Computed values

indium in R-3m, no. 166
functional: DFT (r2SCAN)
D(E_F): 0.46 per eV per atom

K3Zn2F7 in I4/mmm, no. 139, +2.4% biaxial strain in the (100) plane
functional: DFT (r2SCAN)
calculated band gap E_g: 4.77 eV

La2Ni2O5 in P4_2/m, no. 84
functional: r²SCAN+U
bulk modulus: 146 GPa

Sc2AuGa in P4/mmm, no. 123
functional: DFT (r2SCAN)
Ga NQCC (absolute value): 14.5 MHz
Ga NQR frequency ν_NQR (highest line): 7.26 MHz

Tl2SrInI6 in R3, no. 146
functional: r²SCAN+rVV10
hole effective mass in the ab plane: 7.0 m₀
m*_h,∥c: 8.1 m₀

KNaAmF6 in P-1, no. 2
functional: DFT (r2SCAN)
m(Am): 4.55 μ_B

Ca2In2O5 in Ima2, no. 46
functional: DFT (r2SCAN)
ε_inf: 3.91
ionic dielectric constant: 9.30
n: 1.98
linear birefringence: 0.021
sub-bandgap reflectance: 0.108
optical polarizability: 15.0 Å³ per formula unit

Ag2HgI2 (0001) in R-3m, no. 166
functional: band alignment in G0W0 (on r²SCAN's bands)
surface G0W0 ionization potential: 7.27 eV
surface one-shot GW electron affinity at the most stable facet: 4.88 eV

CaLu2O4 in Pnma, no. 62, Zr on the Lu site, site 4c at 0.08 0.25 0.89
functional: DD-RSH-CAM
remark: further charges may be stable
(0/+) thermodynamic transition level above the valence band edge: 6.22 eV
donor ionization energy (0/+): 0.63 eV
acceptor ionization energy (−/0): 6.31 eV
(−/0) thermodynamic transition level below the conduction band edge: 0.54 eV

Cd2OSe in I-42d
functional: DFT (r2SCAN)
mean onsite force constant of the cadmium atoms: 108 N/m
mean onsite force constant of the oxygen atoms: 143 N/m
mean onsite force constant of the selenium atoms: 114 N/m

ScPtAu2 in P4/mmm
functional: hybrid DFT (HSE06)
remark: without LO-TO splitting
top zone-centre optical mode: 210 cm-1

Zr2Ti2SnSb in I4mm, no. 107
functional: r²SCAN+SOC
DOS near E_F (about ±0.2 eV): 0.780 states/eV per atom

P2S7 in P2_1/c, no. 14, As on the S site, site 4e at 0.4 0.74 0.66, in the growth that favours it most
functional: r²SCAN+rVV10 with HSE06 band edges
formation energy with the Fermi level at midgap: 1.55 eV

MgCrF5 in C2/c, no. 15, on the lattice of MnCrF5
functional: vdW-DF-C09
maximum spin magnetic moment on a single atom: 2.742 μ_B

manganese tetraboride in Pnnm, no. 58, at 600 K
functional: DFT (r2SCAN)
remark: metallic, and in good metals electrons carry most of the heat; by PBEsol, their part is 20 W/(m K) at 300 K; the lattice part leaves out scattering by electrons, so may be too high
phonon thermal conductivity: 27 W/m·K
phonon thermal conductivity of the isotopically pure crystal: 28 W/m·K
phonon thermal conductivity for a grain size of 100 nm: 18 W/m·K
lattice thermal diffusivity: 5.5 mm²/s
isochoric heat capacity per unit volume: 4.85 MJ/(m³ K)
anharmonic phonon line width in % of frequency (heat-capacity-weighted average): 0.93

La4Zn2O (001) in I4/mmm, no. 139, 14.6 Å film
functional: HSE12
remark: doubtful: it includes the strain energy of another functional's geometry
surface energy γ: 0.76 J/m2

Au2ZnIn2 in Pmmn, no. 59
functional: DFT (r2SCAN)
wavelength at the reflectance minimum: 490 nm
R at the reflectance dip: 66 %

Pt2TiO6 in Cmmm, no. 65
functional: hybrid DFT (HSE06)
cell volume per atom: 10.6 Å^3/atom

In3SnGeBiAs2 (11-20) in R3m, no. 160
functional: DFT (r2SCAN)
surface energy γ: 0.50 J/m2

Pd7InBi2Te2 in I4/mmm, no. 139
functional: DFT (r2SCAN)
⟨q_Bader⟩(Pd): -0.27 e
⟨q_Bader⟩(In): 0.83 e
⟨q_Bader⟩(Bi): 0.48 e
⟨q_Bader⟩(Te): 0.05 e

CuAuZnSiSe4 in I-4, no. 82
functional: DFT (PBEsol)
lowest zone-center optical phonon frequency (negative if imaginary): 22.31 cm-1

UNi2Al3 in P6/mmm, no. 191
functional: DFT (r2SCAN)
imaginary part of the interband dielectric function at 3 eV: 13
imaginary part of the interband dielectric function at 5 eV: 10

Cd5Hg2S6Se in Imm2, -1% uniaxial strain along [100]
functional: r²SCAN-L
calculated band gap E_g: 0.49 eV

LaNiRh2 in R-3m, no. 166
functional: DFT (r2SCAN)
spectral reflectance R(λ) at 450 nm: 56 %
spectral reflectance R(λ) at 550 nm: 60 %
spectral reflectance R(λ) at 633 nm: 65 %
spectral reflectance R(λ) at 650 nm: 66 %